First-principles data

DFT-r2SCAN gives orthorhombic K$_{5}$Li$_{2}$EuF$_{10}$ in No. 62 (at 300 kelvin) a cubic-to-harmonic force ratio in percent at classical thermal displacements of 24, a percent of heat-carrying phonon scattering due to four-phonon processes of 11 and a Wigner coherence term as a percentage of total κ$_{L}$ of 48.

r2SCAN+SOC gives valence-band holes in monoclinic BiTeSe in No. 12 (remark: The undoped crystal's own electrons and holes change the coefficient by 10 μV/K or more up to 10¹⁹ per cm³ at 300 K, up to 10²⁰ at 600 K and up to 10²⁰ at 900 K, and the second set's often at heavier doping and lower temperature too. Those values, of which some even have their sign reversed, hang on the gap, and on giving electrons and holes the same relaxation time. r2SCAN usually makes a gap too narrow. HSE06 gives these bands a gap of 0.04 eV) a peak τ-scaled power factor σS²/τ at 300 K of 28 ×10¹⁰ W/(m K² s), a peak τ-scaled power factor σS²/τ at 600 K of 57 ×10¹⁰ W/(m K² s) and a peak τ-scaled power factor σS²/τ at 900 K of 74 ×10¹⁰ W/(m K² s).

r2SCAN+rVV10 with HSE06 band edges predicts that a film of PtSb(10$\bar{1}$0) on lanthanum copper oxysulfide (001) (remark: this method failed a lab check: a barrier's change between two metals on one substrate) has an n-type SBH of 2.24 eV and a p-type SBH of 0.613 eV.

DFT-r2SCAN predicts that orthorhombic BaCdGa$_{4}$O$_{8}$ in No. 44 has a density of states effective mass for electrons of 0.31 m_e, a N$_{C}$ (300 K) of 4.4e+18 cm^-3, an energy distance from the lowest conduction band to the next of 3.78 eV, a hole effective mass of 2.3 m_e, a density of states effective mass of holes of 4.6 m_e and an effective density of states in the valence band at 300 K of 2.5e+20 cm^-3.

r2SCAN+rVV10 gives rock-salt LaS in No. 225 a maximum phonon frequency of 265 cm-1, an average phonon frequency of 174 cm-1, a Debye temperature from the mean phonon frequency of 334 K, a widest phononic band gap of 132 cm-1, a zero-point vibrational energy (ZPVE) of 32.4 meV/atom and a constant-volume specific heat (Cv, 298 K) of 0.272 J g⁻¹ K⁻¹. In the lab, it shows a Debye temperature of 276 K (NaCl type, calorimetric, from specific heat at helium temperatures).

DFT-r2SCAN gives the 119Sn Mössbauer spectrum of Ca3Zn2Sn in Cmmm a Sn Mössbauer isomer shift with respect to CaSnO$_{3}$ or SnO$_{2}$ of 2.13 mm/s, a quadrupolar splitting for Sn of -0.65 mm/s, an electric field gradient V$_{zz}$ at Sn of 7.53 ×10²¹ V/m² and a (V$_{xx}$ − V$_{yy}$)/V$_{zz}$ at the Sn site of 0.48.

DFT-HSE06 gives the (100) surface of LaY3Se6 in P21/m (ending in Se over Y, from the bulk band edges) a conduction band minimum below the vacuum level of 3.93 eV.

DFT-r2SCAN gives the neutral point defect V$_{Mo}$ in cubic WMo in No. 227 (Mo-rich limit) a defect formation enthalpy ΔH$_{f}$ of 3.29 eV.

PBEsol+DMFT gives tetragonal MnCu$_{4}$Cd$_{5}$ in No. 123 a largest persistent d-electron local moment in the paramagnet of 3.289 μB and a largest equal-time local magnetic moment of any d shell of 3.428 μB.

DFT-r2SCAN gives hexagonal ThRhGa in No. 189 a phonon energy at which the cumulative resistivity at 77 K reaches 50% of its total of 11 meV.

PET-OMat-S (machine-learned potential) predicts that tetragonal V$_{3}$W$_{2}$Al in No. 123 has a formation energy from the elements of -0.12 eV per atom.

r2SCAN+rVV10 with HSE06 band edges gives a silver(111)/β-YF3-structured yttrium fluoride (001) stack an n-type SBH of 4.35 eV.